Calculated properties

r²SCAN+rVV10 predicts that Ag4HgCl8 (space group P-1) has a magnetic moment per atom of 0.00 μB/atom.

r2SCAN gives MoNi8Ir2 (space group P-1) a magnetic moment per atom of 0.42 μB/atom.